{"compound": "ScSeTe", "space_group": "Cm", "method": "GGA-PBEsol", "bulk modulus [GPa]": 62}
{"compound": "cubic yttrium oxide", "system": "Hf substitutional on Y neighboring a F substitutional on O", "method": "HSE06 hybrid DFT", "metastable transition level above valence band (+2/+1) [eV]": 4.69, "metastable transition level below conduction band (+2/+1) [eV]": 0.97, "metastable transition level above valence band (+1/0) [eV]": 4.62, "metastable transition level below conduction band (+1/0) [eV]": 1.04}